Computed values

PBEsol predicts that Ag3Al (Cmmm, No. 65) (on the lattice of Zn3Al) has a resistivity ρ at 300 K of 4.7 μΩ cm. In experiments on unstrained Ag3Al (P4332), the resistivity is 36.4 μΩ cm (298 K, printed as conductivity). PBEsol predicts that Ti2W2C3 (Imm2, No. 44) has a resistivity ρ at 300 K of 36.0 μΩ cm. r2SCAN predicts that C49 zirconium disilicide has a resistivity ρ at 300 K of 17.0 μΩ cm. In experiments on ZrSi2 (Cmcm), the resistivity is 35 μΩ cm. r2SCAN gives ZrZn2Ge (P4/mmm) a resistivity ρ at 300 K of 10.6 μΩ cm. r2SCAN gives alpha-V3S a resistivity ρ at 300 K of 190.0 μΩ cm. PBEsol gives ZnSc2InN (P4/mmm, No. 123) (on the lattice of MgSc2InN) a resistivity ρ at 300 K of 45.8 μΩ cm. r2SCAN gives HfTiN2 (I41/amd) a resistivity ρ at 300 K of 26.0 μΩ cm. r2SCAN gives La2PtAuAl6 (P4mm, No. 99) a resistivity ρ at 300 K of 26.0 μΩ cm. r2SCAN predicts that Co2CuSi2 (P4/mbm) has a resistivity ρ at 300 K of 13.3 μΩ cm. r2SCAN predicts that HfTiCu4Al2 (P-6m2, No. 187) has a resistivity ρ at 300 K of 28.1 μΩ cm. r2SCAN predicts that BaPtSi3 (I4mm, No. 107) has a resistivity ρ at 300 K of 26.0 μΩ cm. PBEsol gives Ti3IrGa5 (P-62m, No. 189) (on the lattice of Zr3IrGa5) a resistivity ρ at 300 K of 140.5 μΩ cm. r2SCAN predicts that BaMg2Ge2 (I4/mmm, No. 139) has a resistivity ρ at 300 K of 66.0 μΩ cm. PBEsol gives Sc4SbS4 (I4/m, No. 87) a resistivity ρ at 300 K of 39.3 μΩ cm. r2SCAN gives Sc3Sb2Te (P63/mmc, No. 194) a resistivity ρ at 300 K of 28.0 μΩ cm. PBEsol gives LaPtGa2Al (Imm2, No. 44) a resistivity ρ at 300 K of 29.0 μΩ cm. r2SCAN predicts that B2 RuGa has a resistivity ρ at 300 K of 11.0 μΩ cm. r2SCAN predicts that CaMg2 (P63/mmc, No. 194) has a resistivity ρ at 300 K of 12.0 μΩ cm. PBEsol predicts that Zr2Pd4ZnAl (P-3m1, No. 164) has a resistivity ρ at 300 K of 25.2 μΩ cm. PBEsol predicts that CaInAl (P-62m, No. 189) has a resistivity ρ at 300 K of 35.0 μΩ cm. r2SCAN predicts that ScPdZn (Cmcm) has a resistivity ρ at 300 K of 17.5 μΩ cm. r2SCAN gives L12 NbRu3 a resistivity ρ at 300 K of 13.2 μΩ cm. r2SCAN gives HfTi3N4 (Pm-3m) a resistivity ρ at 300 K of 21.0 μΩ cm. PBEsol+SOC gives YGaI (P-3m1, No. 164) a resistivity ρ at 300 K of 72.0 μΩ cm. r2SCAN predicts that ZrRhGe (Pnma) has a resistivity ρ at 300 K of 80.0 μΩ cm. r2SCAN predicts that YNiGa (Pnma, No. 62) has a resistivity ρ at 300 K of 49.0 μΩ cm. r2SCAN predicts that anti-NiAs-type niobium nitride has a resistivity ρ at 300 K of 18.0 μΩ cm. Measurements on NbN (fcc, Fm-3m) find a resistivity of 78 μΩ cm. r2SCAN gives La2AgSi3 (P-6m2, No. 187) a resistivity ρ at 300 K of 58.0 μΩ cm. r2SCAN predicts that VW2C2N (Amm2, No. 38) (on the lattice of NbW2C2N) (remark: doubtful) has a resistivity ρ at 300 K of 26.4 μΩ cm. r2SCAN predicts that HfNbN2 (Pmm2, No. 25) has a resistivity ρ at 300 K of 37.9 μΩ cm. r2SCAN predicts that PdGa5 (I4/mcm, No. 140) has a resistivity ρ at 300 K of 22.0 μΩ cm. PBEsol predicts that ScZrP2 (R-3m, No. 166) has a resistivity ρ at 300 K of 18.1 μΩ cm.